CaNpO4 [C2/m] / r2SCAN / total magnetic moment per atom: 0.17 Bohr magnetons per atom
Tl₂Pd [I4/mcm] / PBEsol / total magnetic moment per atom: 0.00 Bohr magnetons per atom
FeWS2Se2 [C2/m], on the lattice of SnWS2Se2 / r2SCAN / total magnetic moment per atom: 0.61 Bohr magnetons per atom
Cr3NiRh4 [I4/mmm] / r2SCAN / total magnetic moment per atom: 0.00 Bohr magnetons per atom
TiAl3-type Pd₃V, +3% shear strain between [100] and [001] / PBEsol+SOC / total magnetic moment per atom: 0.12 Bohr magnetons per atom
Al₂Ga₂La [I4/mmm] / r2SCAN / total magnetic moment per atom: 0.00 Bohr magnetons per atom
C₂₀H₂₀CuN₁₀O₈ [P1̄] / r²SCAN+rVV10 / total magnetic moment per atom: 0.02 Bohr magnetons per atom
NpCdCa₂O₆ [R3] / r²SCAN+U / total magnetic moment per atom: 0.00 Bohr magnetons per atom
Cu2CdGeTe3Se [Cm] / r2SCAN / total magnetic moment per atom: 0.00 Bohr magnetons per atom
CaFe2B6 [Immm] / r2SCAN / total magnetic moment per atom: 0.00 Bohr magnetons per atom
BiY₂ [Pnma] / r²SCAN+rVV10 / total magnetic moment per atom: 0.37 Bohr magnetons per atom
LaTaSi3 [P63/mmc] / r2SCAN / total magnetic moment per atom: 0.00 Bohr magnetons per atom
Ga₃O₆B [P6₃/m] / r2SCAN / total magnetic moment per atom: 0.00 Bohr magnetons per atom
UIrAl [P-62m], (10-10) surface, 5.9 Å film / PBEsol / total magnetic moment per atom: 0.71 Bohr magnetons per atom
Al₂MnTi [P4/mmm] / r2SCAN / total magnetic moment per atom: 0.73 Bohr magnetons per atom
HfNp₃Na₃S₈ [R3̄m] / r2SCAN / total magnetic moment per atom: 0.80 Bohr magnetons per atom
WLiO₃ [R3c] / r2SCAN / total magnetic moment per atom: 0.00 Bohr magnetons per atom
Al3TiO5N [P1] / r2SCAN / total magnetic moment per atom: 0.00 Bohr magnetons per atom
UAs [R3̄m] / r2SCAN / total magnetic moment per atom: 1.41 Bohr magnetons per atom
Ni₂MgH₃ [Cmce] / r2SCAN / total magnetic moment per atom: 0.00 Bohr magnetons per atom
Sb₈Se₃S₉ [P1̄] / r²SCAN+rVV10 / total magnetic moment per atom: 0.00 Bohr magnetons per atom
massicot (PbO) / HSEsol / total magnetic moment per atom: 0.00 Bohr magnetons per atom
SnCo₈ [I4/mmm] / r2SCAN / total magnetic moment per atom: 1.58 Bohr magnetons per atom
Mo₄La₅O₁₆ [P1] / r²SCAN+U / total magnetic moment per atom: 0.12 Bohr magnetons per atom
Li4SrCu2 [Cmmm] / r2SCAN / total magnetic moment per atom: 0.00 Bohr magnetons per atom
Cu7Co [Fm-3m] / HSE06 (remark: not the ground state) / total magnetic moment per atom: 0.26 Bohr magnetons per atom
Sn₂InAu₂Si₃ [C2/m] / r2SCAN / total magnetic moment per atom: 0.00 Bohr magnetons per atom
Rh₄Mn₁₂N [P2/m] / r2SCAN / total magnetic moment per atom: 1.02 Bohr magnetons per atom
Sr5CoP4 [P1] / r2SCAN (remark: the magnetic order is undecided) / total magnetic moment per atom: 0.08 Bohr magnetons per atom
CaC₂ [P2] / r2SCAN / total magnetic moment per atom: 0.00 Bohr magnetons per atom
Ni₂Gd₂O₅ [P4/mmm] / HSE06 (remark: the magnetic order is undecided) / total magnetic moment per atom: 0.00 Bohr magnetons per atom
Tm₂GeTe₄ [C2/m] / r²SCAN+rVV10 (remark: 4f moments left out) / total magnetic moment per atom: 0.00 Bohr magnetons per atom